Calculated properties

Task: estimate the PET-OMAD-S (machine-learned potential) result for ZnGa₂SnN₄ [I4̄, #82].
Answer: unit cell volume (16 atoms) 197.5 Å³

Q: What does HSE give for Sn3PbS3Se [Cm]?
A: The unit cell volume is 425.3 Å³, the number of atoms in the cell is 16 and the volume per atom is 26.58 Å³.

Task: estimate the GGA-PBEsol result for B3 AlP.
Answer: cell volume V (Z = 4) 164.3 Å³

Q: What does HSE give for Ti₃Ru₂CoAl₃ [P6̄2m, #189]?
A: The cell volume is 129.5 Å³, the number of formula units Z is 1 and the volume per atom is 14.39 Å³.

Q: What does r²SCAN+rVV10 give for Sr₂ZrSnO₆ [P4mm, #99]?
A: The unit cell volume (Z = 1) is 137.3 Å³ and the volume per atom is 13.73 Å³.

Q: What does EAM (force field) give for MoCo₇ [P6̄m2, #187]?
A: The cell volume (Z = 1) is 93.72 Å³.

Q: What does GGA-PBEsol give for CrPt₄RhP [P4/mmm, #123]?
A: The cell volume V (Z = 1) is 101.5 Å³.

Task: estimate the TM result for InAl2GaBAs5 [Cm] (remark: doubtful: the cell isn't fully relaxed).
Answer: conventional cell volume (Z = 2) 428.8 Å³

Task: estimate the GGA-PBEsol result for KRbAg₂O₄ [Amm2, #38].
Answer: cell volume V 319.9 Å³, number of formula units Z 2 and volume per atom 20.00 Å³

Q: What does PET-OMAD-S (machine-learned potential) give for TiSnAs2Te2 [Imm2]?
A: The unit cell volume (Z = 2) is 273.2 Å³ and the volume per atom is 22.77 Å³.

Task: estimate the PET-MAD-S 1.6 (machine-learned potential) result for Ta₃In₂S₆ [R32, #155].
Answer: conventional cell volume (hexagonal axes, 33 atoms) 708.8 Å³

Q: What does GGA-PBE give for Ge2Bi2Te5 [Cm]?
A: The unit cell volume is 607.0 Å³, the number of atoms in the cell is 18 and the volume per atom is 33.72 Å³.

Task: estimate the GGA-PBEsol result for Hf₂ZrSnO₈ [Immm, #71].
Answer: unit-cell volume (Z = 2) 298.1 Å³ and volume per atom 12.42 Å³

Task: estimate the r²SCAN result for güggenite (MgCu₂O₃).
Answer: unit cell volume 119.5 Å³ and number of formula units Z 2

Task: estimate the r²SCAN result for Ca₂Zn₃Si [Fmmm, #69].
Answer: volume of the unit cell (48 atoms) 994.6 Å³ and volume per atom 20.72 Å³

Task: estimate the GGA-PBEsol result for CsCl-type AuZn.
Answer: volume of the conventional unit cell 30.66 Å³, number of atoms in the cell 2 and volume per atom 15.33 Å³

Q: What does r²SCAN give for K₂Mg₂TeO₆ [C2/m, #12]?
A: The unit cell volume is 303.8 Å³ and the number of atoms in the cell is 22.

Q: What does r²SCAN give for Ti4Ge2Ni3Si3 [C2]?
A: The unit cell volume (24 atoms) is 336.9 Å³.

Q: What does GGA-PBEsol give for TiW₃ [C2/m, #12]?
A: The conventional cell volume (8 atoms) is 124.4 Å³ and the volume per atom is 15.55 Å³.

Q: What does r²SCAN give for MnFeAl₄ [P4/mmm, #123]?
A: The unit cell volume is 79.98 Å³, the number of formula units Z is 1 and the volume per atom is 13.33 Å³.

Q: What does MACE-MPA-0 (machine-learned potential) give for TaW₂Re₄ [I4mm, #107]?
A: The unit cell volume is 219.2 Å³ and the number of atoms in the cell is 14.

Task: estimate the MACE-MPA-0 (machine-learned potential) result for Sr2TiSnO6 [P4/mmm].
Answer: volume of the unit cell 130.1 Å³ and number of atoms in the cell 10

Q: What does GGA-PBEsol give for YAl₂N₃ [Cmc2₁, #36]?
A: The unit cell volume (Z = 4) is 296.8 Å³.

Task: estimate the WC result for NiIn₅ [I4/mcm, #140].
Answer: unit cell volume 526.9 Å³ and number of formula units Z 4